With PET-OMAD, anharmonic (SCPH) (on a structure that the potential relaxed and DFT didn't), we obtain for AgCaBr<sub>3</sub> in R-3c (temperature: 300) a lowest static phonon frequency in the supercell at 300 K (SCPH, machine-learned potential) of -12 cm^-1, a static-limit frequency of the lowest-lying mode that doubles the unit cell, from SCPH at 300 K with a machine-learned force field of -11 cm^-1 and an anharmonicity metric σ<sub>A</sub> (MLFF-based SCPH, T = 300 K) of 0.54. Calculations on Ca3SiO in P63/mmc (temperature: 300) with PET-OMat, anharmonic (SCPH), on a structure that the potential relaxed and DFT didn't yield a lowest static phonon frequency in the supercell at 300 K (SCPH, machine-learned potential) of -17 cm^-1, a static-limit frequency of the lowest-lying mode that doubles the unit cell, from SCPH at 300 K with a machine-learned force field of 34 cm^-1, an anharmonicity measure σ including zero-point motion at 300 K from SCPH with a machine-learned potential of 0.25 and a dynamical stabilization temperature (SCPH, machine-learned potential) of 740 K. Calculations on SrAlSbTe in P3m1 (temperature: 300) with PET-OMAD, anharmonic (SCPH), on a structure that the potential relaxed and DFT didn't yield a lowest static phonon frequency in the supercell at 300 K (SCPH, machine-learned potential) of 24 cm^-1, a static-limit frequency of the lowest-lying mode that doubles the unit cell, from SCPH at 300 K with a machine-learned force field of 27 cm^-1, a static SCPH frequency of the lowest zone-center optical mode (when polar) at 300 K using an MLIP of 52 cm^-1, an anharmonicity metric σ<sub>A</sub> (MLFF-based SCPH, T = 300 K) of 0.24, a vibrational free energy at 300 K from SCPH with a machine-learned potential of -47.8 meV atom⁻¹ and a dynamical stabilization temperature (SCPH, machine-learned potential) of 0.0 K. With PET-OMAD, anharmonic (SCPH), on a structure that the potential relaxed and DFT didn't, we obtain for CdSc<sub>2</sub>S<sub>4</sub> in Fd-3m (temperature: 300) a lowest static phonon frequency in the supercell at 300 K (SCPH, machine-learned potential) of 47 cm^-1, a static-limit frequency of the lowest-lying mode that doubles the unit cell, from SCPH at 300 K with a machine-learned force field of 47 cm^-1, a static SCPH frequency of the lowest zone-center optical mode (when polar) at 300 K using an MLIP of 79 cm^-1, a vibrational free energy at 300 K from SCPH with a machine-learned potential of -6.2 meV atom⁻¹ and a dynamical stabilization temperature (SCPH, machine-learned potential) of 0.0 K. With PET-OMAD, anharmonic (SCPH) (on a structure that the potential relaxed and DFT didn't), we obtain for KMgBr<sub>3</sub> in P6<sub>3</sub>/m (temperature: 300) a lowest static phonon frequency in the supercell at 300 K (SCPH, machine-learned potential) of -9 cm^-1, a static-limit frequency of the lowest-lying mode that doubles the unit cell, from SCPH at 300 K with a machine-learned force field of -9 cm^-1, a static SCPH frequency of the lowest zone-center optical mode (when polar) at 300 K using an MLIP of 14 cm^-1 and an anharmonicity metric σ<sub>A</sub> (MLFF-based SCPH, T = 300 K) of 0.44. Calculations on In<sub>2</sub>SeS in R-3m (temperature: 300) with PET-OMAD, anharmonic (SCPH) (on a structure that the potential relaxed and DFT didn't) yield a lowest static phonon frequency in the supercell at 300 K (SCPH, machine-learned potential) of 38 cm^-1, a static-limit frequency of the lowest-lying mode that doubles the unit cell, from SCPH at 300 K with a machine-learned force field of 39 cm^-1, an anharmonicity metric σ<sub>A</sub> (MLFF-based SCPH, T = 300 K) of 0.41, a vibrational free energy at 300 K from SCPH with a machine-learned potential of -58.8 meV atom⁻¹ and a dynamical stabilization temperature (SCPH, machine-learned potential) of 0.0 K. With PET-OMAD, anharmonic (SCPH), on a structure that the potential relaxed and DFT didn't, we obtain for HgSc2S4 in Fd-3m (temperature: 300) a lowest static phonon frequency in the supercell at 300 K (SCPH, machine-learned potential) of 37 cm^-1, a static-limit frequency of the lowest-lying mode that doubles the unit cell, from SCPH at 300 K with a machine-learned force field of 37 cm^-1, a static SCPH frequency of the lowest zone-center optical mode (when polar) at 300 K using an MLIP of 56 cm^-1, an anharmonicity metric σ<sub>A</sub> (MLFF-based SCPH, T = 300 K) of 0.31, a vibrational free energy at 300 K from SCPH with a machine-learned potential of -11.8 meV atom⁻¹ and a dynamical stabilization temperature (SCPH, machine-learned potential) of 0.0 K.